Computed values

## RbK2MnCl6 [P21/c]
r2SCAN+U+rVV10 results
energy above the convex hull: 53 meV per atom
D<sub>calc</sub>: 2.51 g/cm^3